Task: estimate the PBEsol result for TlMgYCl₆ [P312].
Answer: bulk elastic modulus 19 GPa

Q: What does r2SCAN give for Mg3(BO3)F3 [P63/m] (at 600 K)?
A: The κph ∥ a is 4.3 W m-1 K-1, the b-direction phonon thermal conductivity kph is 4.3 W m-1 K-1 and the κL,c is 10 W m-1 K-1.

Q: What does PBEsol+DMFT give for Ti₂Ta₂Co [I4/mmm]?
A: The highest long-lived on-site d-electron moment in the paramagnetic (PM) phase is 0.274 Bohr magnetons and the maximum equal-time d-shell moment is 1.625 Bohr magnetons.

Q: What does vdW-DF-C09 give for Pd₆GeSi₂ [P6̄]?
A: The calculated bandgap is 0.00 eV.

Q: What does r2SCAN give for Li₂CdPb [Fm3̄m]?
A: The R at λ = 450 nm is 80 %, the R at λ = 550 nm is 81 %, the R at λ = 633 nm is 80 % and the R at λ = 650 nm is 79 %.

Q: What does r2SCAN+rVV10 shifted to the HSE06 gap give for V2O5 [Pnma]?
A: The index of refraction along a at a wavelength of 589 nm is 2.16, the index of refraction along b at a wavelength of 589 nm is 2.13 and the RI at 589 nm (along c) is 2.13.
Experimentally, V2O5 (Pmmn) has a refractive index of 2.42.

Q: What does r2SCAN give for MgSnO3 [R3c] (at 600 K)?
A: The 50% quantile of the κL-weighted phonon frequency distribution is 79 cm-1 and the 90% quantile of the κL-weighted phonon frequency distribution is 163 cm-1.

Task: estimate the r2SCAN result for Ca₈PtN₄ [F4̄3m] (temperature: 300 K).
Answer: heat-carrier mean free path (median) 3.9 nm, median phonon group velocity (heat-carrying modes) 1.7 km/s and median τ of heat-carrying phonons 1.9 ps

Q: What does HSE06 give for Ba2LaSF5 [P4/nmm]?
A: The calculated bandgap is 3.00 eV.

Q: What does r2SCAN+U give for KTlNiF6 [P-31c]?
A: The E_above_hull is 38 meV atom⁻¹, the theoretical density is 4.57 g/cc and the ΔHf (incl. SOC) is -2.343 eV per atom.

Task: estimate the r2SCAN result for LaCo8P5 [Pmmn].
Answer: Fermi-level DOS projected onto La 5d orbitals (per eV per La atom) 0.22, Fermi-level DOS projected onto La 4f orbitals (per eV per La atom) 0.070, Fermi-level DOS projected onto Co 3d orbitals (per eV per Co atom) 0.56 and Fermi-level DOS projected onto P 3p orbitals (per eV per P atom) 0.13

Task: estimate the r2SCAN result for the (010) surface of Ba₂CBi [Cc] (remark: on (010), N next to Ba, H to Ba and C).
Answer: dissociative adsorption barrier of gas-phase NH₃ (r2SCAN) 0.12 eV, activation barrier Ea for NH₃(ads) dissociation calculated with the r2SCAN functional 0.87 eV and r2SCAN TS energy for NH₃ dissociation relative to the gas-phase molecule and clean surface 0.12 eV